When the (101) surface of Mg7Zr (I4/mmm) (ending in Mg over Mg, Mg and Zr) is calculated with r²SCAN, the work function φ is 3.7 eV. We ran BEEF-vdW on tetragonal ordered PbSn$_{0.5}$Si$_{0.5}$As$_{2}$ (I-4, tetragonal) and found that its formation enthalpy is 0.1 eV atom⁻¹.